With r2SCAN, we obtain for IrRhPt4Al6 (I4/mmm, no. 139) a unit-cell volume of 340.2 Å³ and a number of formula units Z of 2. Calculations on CoNi2 (R-3m, no. 166) with r2SCAN yield a unit cell volume (hexagonal axes, 9 atoms) of 95.40 Å³ and a volume per atom of 10.60 Å³. With PET-MAD-S 1.6 (machine-learned potential), we obtain for beta-Ca a unit cell volume (2 atoms) of 85.59 Å³ and a volume per atom of 42.79 Å³. With PET-OMat-S (machine-learned potential), we obtain for Au2InGaTe4 (I-42m) a volume of the conventional unit cell of 526.2 Å³ and a number of formula units Z of 2. With r2SCAN, we obtain for Cs2WO3 (P-62c, no. 190) a unit-cell volume of 345.6 Å³ and a number of formula units Z of 2. Calculations on MgTl2Cl4 (C2/m, no. 12) with r2SCAN yield a cell volume V of 374.3 Å³, a number of atoms in the cell of 14 and a volume per atom of 26.74 Å³. Calculations on TiS (P-6m2, no. 187) with PBE yield a cell volume (2 atoms) of 29.80 Å³. With PBEsol, we obtain for SnSi4C5 (P3m1) a conventional cell volume of 114.1 Å³, a number of formula units Z of 1 and a volume per atom of 11.41 Å³. Calculations on Mn2WO6 (Cm, no. 8) with r²SCAN+U yield a cell volume (Z = 4) of 489.2 Å³ and a volume per atom of 13.59 Å³. With r²SCAN+rVV10, we obtain for KLaTeSe (R3m, no. 160) a unit cell volume (hexagonal axes) of 419.4 Å³, a number of atoms in the cell of 12 and a volume per atom of 34.95 Å³. With PET-OMAD-S (machine-learned potential), we obtain for Cd2SSe (P-4m2) a unit cell volume of 105.5 Å³, a number of formula units Z of 1 and a volume per atom of 26.39 Å³. Calculations on PtPdSi4 (P4/mmm, no. 123) with HSE06 yield a volume of the conventional unit cell (6 atoms) of 94.89 Å³ and a volume per atom of 15.81 Å³.